Computed values

crystal & space group & functional & result \\
\hline
tetragonal Cd2O4Zr & P4_322, No. 95 & r²SCAN & volume of the unit cell (Z = 4) 402.4 Å³ \\
L12 CdPt3 & - & rSCAN & volume of the unit cell (Z = 1) 64.38 Å³; volume per atom 16.09 Å³ \\
rhombohedral GeSi12Sn & R3m, No. 160 & GFN1-xTB (tight binding) & unit-cell volume (hexagonal axes) 954.2 Å³; number of atoms in the cell 42; volume per atom 22.72 Å³ \\
orthorhombic B2FeMoTc & Cmmm, No. 65 & PBE & unit cell volume 205.8 Å³; number of formula units Z 4 \\
TaV3Zr4C4N4 & P3m1 & SevenNet-l3i5 (machine-learned potential) & unit cell volume 182.2 Å³; number of atoms in the cell 16 \\
orthorhombic AlCa2LiSn2 & Pmc2_1, No. 26 & PBE & cell volume (12 atoms) 301.2 Å³; volume per atom 25.10 Å³ \\
monoclinic AsPPd & Cc, No. 9 & PET-OMat-S (machine-learned potential) & conventional cell volume (Z = 4) 227.0 Å³ \\
orthorhombic Ba2HfN5Re & Cmcm, No. 63 & r²SCAN & cell volume 1295 Å³; number of atoms in the cell 72; volume per atom 17.98 Å³ \\